{"formula": "CuAl₅Se₈", "sg": "F4̄3m", "xc": "PBEsol", "unit cell volume [Å³]": 1162, "number of formula units Z": 4}
{"formula": "SnPb₃Se₄", "sg": "Pm3̄m", "xc": "r2SCAN", "unit-cell volume [Å³]": 231.7, "number of atoms in the cell": 8}
{"formula": "Tb3Cr11C4", "sg": "Cmmm", "xc": "PBE", "volume of the unit cell [Å³]": 454.7, "number of formula units Z": 2}
{"formula": "Cu₅Co₃", "sg": "P6̄m2", "xc": "SevenNet-l3i5 (machine-learned potential)", "cell volume (Z = 1) [Å³]": 99.14}
{"formula": "AgNCO", "sg": "P2₁/m", "xc": "r2SCAN+D3(BJ)", "unit cell volume [Å³]": 112.6, "number of formula units Z": 2}
{"formula": "V₂MnSi₆", "sg": "C222", "xc": "r2SCAN", "volume of the conventional unit cell [Å³]": 217.8, "number of atoms in the cell": 18}
{"formula": "Lu3TaNb2O12", "sg": "C2/c", "xc": "r2SCAN", "conventional cell volume (72 atoms) [Å³]": 853.2}
{"formula": "CdAg", "sg": "I4₁/amd", "xc": "r2SCAN", "cell volume V [Å³]": 149.8, "number of atoms in the cell": 8}
{"formula": "TiNbCu₆", "sg": "Pmm2", "xc": "PET-OMAD-S (machine-learned potential)", "unit-cell volume (Z = 1) [Å³]": 101.6, "volume per atom [Å³]": 12.69}
{"formula": "cubic SrTiO3", "sg": "Pm-3m", "xc": "MACE-MPA-0+D3(BJ) (machine-learned potential)", "cell volume V (5 atoms) [Å³]": 60.12}
{"formula": "BiOF", "sg": "Pnma", "xc": "r2SCAN+D4", "unit cell volume [Å³]": 191.0, "number of atoms in the cell": 12}
{"formula": "VFe", "sg": "Imma", "xc": "PBEsol", "unit cell volume (8 atoms) [Å³]": 91.49}